Within r²SCAN, YScSn (space group P4/nmm) (remark: metallic, and in good metals electrons carry most of the heat) is found to have an electronic thermal conductivity by Wiedemann Franz at 300 K of 13 W/(m K), a bulk over shear modulus of 1.51, a longitudinal sound speed of 4.94 km/s, a transverse sound speed of 2.93 km/s, a mean sound speed of 3.24 km/s, a Debye temperature of 324 K and a minimum lattice thermal conductivity of 0.68 W/(m K).
LaMn2Ge2 (space group I4/mmm, tetragonal) was studied in r²SCAN (remark: metallic, and in good metals electrons carry most of the heat), where its electronic thermal conductivity by Wiedemann Franz at 300 K (PBEsol) equals 3.7 W/(m K), its bulk over shear modulus equals 1.41, its longitudinal sound speed equals 4.82 km/s, its transverse sound speed equals 2.91 km/s, its mean sound speed equals 3.22 km/s, its Debye temperature equals 354 K and its minimum lattice thermal conductivity equals 0.81 W/(m K).
Ti2InN (space group R-3m, rhombohedral) was studied in r²SCAN (remark: metallic, and in good metals electrons carry most of the heat), where its electronic thermal conductivity by Wiedemann Franz at 300 K equals 17 W/(m K), its bulk over shear modulus equals 1.76, its longitudinal sound speed equals 6.23 km/s, its transverse sound speed equals 3.54 km/s, its mean sound speed equals 3.94 km/s, its Debye temperature equals 482 K and its minimum lattice thermal conductivity equals 1.3 W/(m K).
TaV5C4 (space group C2/m, monoclinic) was studied in r²SCAN (remark: metallic, and in good metals electrons carry most of the heat), where its electronic thermal conductivity by Wiedemann Franz at 300 K equals 14 W/(m K), its bulk over shear modulus equals 2.01, its longitudinal sound speed equals 7.39 km/s, its transverse sound speed equals 4.04 km/s, its mean sound speed equals 4.50 km/s, its Debye temperature equals 606 K and its minimum lattice thermal conductivity equals 1.8 W/(m K).